Calculated properties

| Crystal | Space group | Theory | Result |
|---|---|---|---|
| Mg2RuCu | P4/mmm, No. 123 | LDA | volume of the conventional unit cell (4 atoms) 56.63 Å³ |
| Li2BeTiS4 | I-4, No. 82 | r²SCAN | volume of the conventional unit cell 306.9 Å³; number of formula units Z 2 |
| ZrNi4In | F-43m, No. 216 | r²SCAN | volume of the conventional unit cell 323.0 Å³; number of formula units Z 4 |
| Cu2HgGeS2Te2 | C2, No. 5 | r²SCAN | volume of the conventional unit cell (Z = 2) 384.2 Å³; volume per atom 24.01 Å³ |
| K6OSe2 | Cmce, No. 64 | r²SCAN | volume of the conventional unit cell (36 atoms) 1123 Å³ |
| Zr2Ru3Si | R-3m | r²SCAN | volume of the conventional unit cell (hexagonal axes, Z = 3) 287.3 Å³ |
| Y2Br3 | C2/m, No. 12 | vdW-DF3-opt2 | volume of the conventional unit cell (20 atoms) 579.8 Å³; volume per atom 28.99 Å³ |
| Ca11ThC24 | C2/m, No. 12 | r2SCANh | volume of the conventional unit cell (144 atoms) 2317 Å³; volume per atom 16.09 Å³ |
| Y3MgRu2 | P4/mmm, No. 123 | r²SCAN | volume of the conventional unit cell 135.5 Å³; number of atoms in the cell 6 |
| CuAgAl2O4 | P2/m, No. 10 | r2SCAN+D4 | volume of the conventional unit cell 82.83 Å³; number of atoms in the cell 8 |
| NaBiW2O8 | I-4 | r²SCAN | volume of the conventional unit cell 317.5 Å³; number of atoms in the cell 24; volume per atom 13.23 Å³ |
| Ti3GeO8 | C222 | r2SCAN+U+rVV10 | volume of the conventional unit cell 267.6 Å³; number of formula units Z 2; volume per atom 11.15 Å³ |